First-principles data

| compound | space group | method | result |
|---|---|---|---|
| PdInGa2 | Cmcm | DFT-r2SCAN | stiffness matrix element C44 36.8 GPa; stiffness matrix element C55 63.5 GPa; stiffness matrix element C66 20.1 GPa |
| monoclinic HfCa3Si2O9 | P2_1/c | DFT-r2SCAN | stiffness matrix element C44 62.4 GPa; stiffness matrix element C55 61.5 GPa; stiffness matrix element C66 60.8 GPa; stiffness matrix element C15 18.7 GPa; stiffness matrix element C25 -8.6 GPa; stiffness matrix element C35 3.2 GPa |